DFT results

We ran DFT (r2SCAN) on a random alloy of Mg0.754Sn0.246O (space group Fm-3m) (remark: The cell didn't keep the structure that is given, since its atoms moved up to 1.7 Å from their sites and it was strained by 6%, so its values are those of a distorted form) and found that its ⟨Mg–O⟩ bond length is 2.29 Å and its ⟨Sn–O⟩ bond length is 2.69 Å.